Within r²SCAN, Cu₃Ag₃O₂ (copper silver oxide) (P1, No. 1) is found to have a volume of 13.0 Å³/atom.
Within r²SCAN+U, BaV(SO4)2 (R-3) (at 300 K) is found to have a lattice thermal conductivity (a) of 3.3 W/(m K), a lattice thermal conductivity (b) of 3.3 W/(m K) and a lattice thermal conductivity (c) of 2.4 W/(m K).
antifluorite dimagnesium plumbide was studied in PET-OMATPES (a learned potential that was trained on r²SCAN), at its own relaxed structure and not DFT's, where its energy of formation equals -0.17 eV/atom. Measurements on it find a formation enthalpy of -52.72 kJ/mol, or -0.1821 eV/atom (antifluorite, 300 K).
Within r²SCAN+U, PbNiO(BO₃) (Pnma, No. 62) is found to have an energy of formation of -1.74 eV/atom.
LaRhBi (Pnma) was studied in r²SCAN, where its reflectance (450 nm) equals 44 %, its reflectance (550 nm) equals 45 %, its reflectance (633 nm) equals 41 % and its reflectance (650 nm) equals 41 %.
AlWO₄ (aluminum tungsten oxide) (P2₁/c, No. 14) was studied in r²SCAN+U, where its elastic constant (C46) equals -26.8 GPa.
SnO(SeO3) (Ima2) was studied in r²SCAN, where its energy above hull equals 72 meV/atom, its cohesive energy equals 4.11 eV/atom, its density equals 4.99 g/cm³ and its formation energy with spin-orbit coupling equals -1.244 eV/atom.
eulytite-type BGO was studied in r²SCAN+rVV10, where its density equals 7.22 g/cm³, its energy above competing phases equals -8 meV/atom and its cohesive energy equals 4.63 eV/atom. When it is measured, the density is 7.13 g/cm³ (cubic).
Within r²SCAN, Sr₄AgF₁₀ (strontium silver fluoride) (R3̄m, No. 166) is found to have a net moment of 0.07 μB/atom.
Sc₄BiPSe₂ (P2/m, No. 10) was studied in r²SCAN, where its states at the Fermi level per eV per atom of its element (Sc 3d) equals 0.80, its states at the Fermi level per eV per atom of its element (Bi 6s) equals 0.004, its states at the Fermi level per eV per atom of its element (Bi 6p) equals 0.12, its states at the Fermi level per eV per atom of its element (P 3p) equals 0.053 and its states at the Fermi level per eV per atom of its element (Se 4p) equals 0.069.
Within r²SCAN, Fe₅Co₆Al intermetallic (Immm, No. 71) is found to have a states at the Fermi level of 0.19 per eV per atom.
hexagonal close-packed technetium was studied in r²SCAN, where its unscreened plasma energy of free electrons equals 8.32 eV, its least unscreened plasma energy over polarisations equals 7.69 eV, its lowest plasmon equals 11.18 eV, its plasmonic quality −ε1/ε2 at 633 nm equals 0.07, its sunlight absorbed by an opaque piece equals 29 % and its daylight through a 10 nm film equals 10 %.